Task: estimate the PET-OMAD-S (machine-learned potential) result for an ultrathin sheet of Sb$_{2}$Se$_{2}$S (remark: doubtful: it relaxed to a cell whose proportions differ from the given one's by over 8%).
Answer: energy of mixing from Sb2S3 and Sb2Se3 as such sheets 5.184 meV/atom